Calculated properties

compound; case; method; remark; solution energy referenced to the solute's elemental chemical potential [eV]
C40 vanadium disilicide; Sb as a dilute alloying solute; r2SCAN; "it replaces Si; with a chemical potential of -0.29 eV for the replaced atom"; 1.91